Simulation summary

DFT (PBEsol) run on Sn2HfGeN4 (space group Cm), +1% uniaxial strain parallel to [010] finished: static dielectric constant = 22.7
r2SCAN meta-GGA run on calcium silver bismuth sulfide (CaAgBiS3) (space group P21/m) finished: static dielectric constant = 52.2
r2SCAN meta-GGA run on calcium tantalum oxide (Ca3Ta2O8) (space group C2/c) finished: static dielectric constant = 11.7
r2SCAN and r2SCAN+rVV10 run on SiAsS (space group P-1) finished: static dielectric constant = 8.1